Simulation summary

r²SCAN run on wurtzite indium monoantimonide in P6₃mc, No. 186, applied [0001]–[1-100] shear of +1.5% finished: lowest optical phonon at the zone centre (negative if imaginary) = 31.38 cm⁻¹
r²SCAN run on germanium disulphide in Fdd2, No. 43, -1.6% axial strain in the [010] direction (remark: doubtful: it relaxed to a cell whose proportions differ from the given one's by over 8%) finished: lowest optical phonon at the zone centre (negative if imaginary) = 34.98 cm⁻¹
GGA-PBEsol run on CsPd₂H in Fd-3m, No. 227 finished: lowest optical phonon at the zone centre (negative if imaginary) = 65.83 cm⁻¹, birefringence (extraordinary less ordinary index) = 0.000
HSE run on rock-salt GaTe in Fm-3m, +1.5% biaxial strain in the (001) plane finished: lowest optical phonon at the zone centre (negative if imaginary) = 35.40 cm⁻¹
r²SCAN run on PbGe₃Si₂N₈ in R-3m, No. 166 finished: lowest optical phonon at the zone centre (negative if imaginary) = 85.13 cm⁻¹, mean lattice thermal conductivity at 300 K = 13.93 W/(m K), lattice thermal conductivity across the c axis at 300 K = 12.42 W/(m K), lattice thermal conductivity along the c axis at 300 K = 16.94 W/(m K), mean lattice thermal conductivity at 300 K with a single isotope of each element = 14.19 W/(m K)
PET-OMAD-S (machine-learned potential) run on RbKNaAs in P63mc, on the lattice of RbKNaSb finished: lowest optical phonon at the zone centre (negative if imaginary) = 40.83 cm⁻¹
HSE run on MgSe₂ in R-3m, No. 166, (0001)-plane biaxial strain: +3.6% finished: lowest optical phonon at the zone centre (negative if imaginary) = 89.91 cm⁻¹
r²SCAN run on MgNi3S4 in P-43m, +1.5% shear strain between [001] and [110] finished: lowest optical phonon at the zone centre (negative if imaginary) = 99.49 cm⁻¹
GGA-PBEsol run on CoRh₂Ni in I-4m2, No. 119, using the CoRh₂Pt cell parameters finished: lowest optical phonon at the zone centre (negative if imaginary) = 133.2 cm⁻¹
PET-OMat-S (machine-learned potential) run on HfTiNi2W2 in Imm2 finished: lowest optical phonon at the zone centre (negative if imaginary) = 48.53 cm⁻¹
GGA-PBEsol run on Na₃WO₃F₃ in R3, No. 146 finished: lowest optical phonon at the zone centre (negative if imaginary) = 123.7 cm⁻¹, mean electronic relative permittivity = 2.489, long-wavelength refractive index (mean over directions) = 1.578, birefringence (extraordinary less ordinary index) = -0.084
GGA-PBEsol run on CuGaSeTe in Cc, No. 9 finished: lowest optical phonon at the zone centre (negative if imaginary) = 59.95 cm⁻¹
PET-MAD-S 1.6 (machine-learned potential) run on InGa₂AlAs₄ in R3m, No. 160 finished: lowest optical phonon at the zone centre (negative if imaginary) = 44.15 cm⁻¹
SevenNet-l3i5 (machine-learned potential) run on Sr2IrGa in R3m finished: lowest optical phonon at the zone centre (negative if imaginary) = 68.40 cm⁻¹
HSE03 run on CaPdGa₂Ge in I4mm, No. 107 finished: lowest optical phonon at the zone centre (negative if imaginary) = 102.8 cm⁻¹
r²SCAN run on rock-salt ZrC in Fm-3m, +1% uniaxial strain along [111] finished: lowest optical phonon at the zone centre (negative if imaginary) = 396.0 cm⁻¹
r²SCAN run on Ta₄Rh in I4/m, No. 87 finished: lowest optical phonon at the zone centre (negative if imaginary) = 124.9 cm⁻¹
SG4 run on Nb2VRh in P4/mmm, +4.5% biaxial strain in the (001) plane, other dimensions held finished: lowest optical phonon at the zone centre (negative if imaginary) = 109.0 cm⁻¹
r²SCAN run on Sr₄Sb₂O in I4mm, No. 107, (001)-plane biaxial strain: -1.2% finished: lowest optical phonon at the zone centre (negative if imaginary) = 69.35 cm⁻¹, mean electronic relative permittivity = 7.183, long-wavelength refractive index (mean over directions) = 2.680
r²SCAN run on CaCuO2 in P4/mmm, -0.75% uniaxial strain along [110] finished: lowest optical phonon at the zone centre (negative if imaginary) = 140.8 cm⁻¹
HSE12 run on In₂Al₂PAs₃ in P-4m2, No. 115, (110) in-plane biaxial strain of +2%, no out-of-plane cell relaxation finished: lowest optical phonon at the zone centre (negative if imaginary) = 63.39 cm⁻¹
HSE run on TiTa₂Nb₃ in P4/mmm, No. 123, using the TiTa₂Mo₃ cell parameters finished: lowest optical phonon at the zone centre (negative if imaginary) = 52.10 cm⁻¹
GGA-PBEsol run on Hf3ZrTi2Au3Cu3 in Cmm2, -1.2% uniaxial strain along [001] finished: lowest optical phonon at the zone centre (negative if imaginary) = 50.67 cm⁻¹
GGA-PBEsol run on GaAlSSe₂ in Cc, No. 9 finished: lowest optical phonon at the zone centre (negative if imaginary) = 62.09 cm⁻¹, mean electronic relative permittivity = 6.643, long-wavelength refractive index (mean over directions) = 2.577